DFT results

At the r2SCAN + spin-orbit coupling level, orthorhombic Na2Cs3Cl5 (Immm, no. 71) shows a valence spin splitting of 0.00 meV, a valence spin splitting coefficient α of 0.00 eV Å, a conduction spin splitting of 0.00 meV and a conduction spin splitting coefficient α of 0.00 eV Å. At the r2SCAN + spin-orbit coupling level, monoclinic FeLi3O4 (P2/c, no. 13) shows a magnetic anisotropy constant of 0.039 MJ/m³ and a magnetic anisotropy energy of 0.016 meV per magnetic atom. According to r2SCAN+rVV10, monoclinic GdKGeS4 (P21, no. 4) has an electron mass (along b) of 1.1 m_e, an electron mass (at 4° from a) of 4.1 m_e and an electron mass (at 4° from the normal to the ab plane) of 38 m_e. According to r2SCAN + spin-orbit coupling, CB electrons in monoclinic barium trimolybdate (P21/c, no. 14) has a Seebeck coefficient at 900 K (doping 1e+18 per cm³) of -727 μV/K, a Seebeck coefficient at 900 K (doping 1e+19 per cm³) of -528 μV/K, a Seebeck coefficient at 900 K (doping 1e+20 per cm³) of -329 μV/K and a Seebeck coefficient at 900 K (doping 1e+21 per cm³) of -123 μV/K.